When UFe2Ge2 [No. 139] is calculated with r2SCAN meta-GGA, the average Bader volume of U is 21.2 Å^3, the average Bader volume of Fe is 13.4 Å^3 and the average Bader volume of Ge is 18.5 Å^3.
We ran r2SCAN meta-GGA on Cu2ZnSiSe2S2 [Fmm2] and found that its electric field gradient Vzz at Cu is 2.46 ×10²¹ V/m², its (Vxx − Vyy)/Vzz at the Cu site is 0.36, its size of the Cu NMR quadrupolar coupling CQ is 13.1 MHz, its highest Cu NQR frequency is 6.68 MHz, its electric field gradient Vzz at Zn is 2.93 ×10²¹ V/m² and its (Vxx − Vyy)/Vzz at the Zn site is 0.10.